r2SCAN+rVV10 gives non-crystalline Sn15Ge12Se73 (at.%) (remark: a learned potential made the glass) a vibrational entropy S_vib at room temperature of 5.09 k_B per atom and a ZPE of 25.7 meV atom⁻¹.

r2SCAN+rVV10 predicts that non-crystalline Si9As21Sb40Se30 (at.%) (remark: a learned potential made the glass) has a vibrational entropy S_vib at room temperature of 5.00 k_B per atom and a ZPE of 26.7 meV atom⁻¹.

r2SCAN+rVV10 predicts that amorphous Ge42P8Se31Te19 (remark: a learned potential made the glass) has a vibrational entropy S_vib at room temperature of 4.90 k_B per atom and a ZPE of 26.8 meV atom⁻¹.

r2SCAN+rVV10 predicts that non-crystalline Si64C26O10 (at.%, 2.358 g/cm3) (remark: a learned potential made the glass) has a vibrational entropy S_vib at room temperature of 1.80 k_B per atom and a ZPE of 83.1 meV atom⁻¹.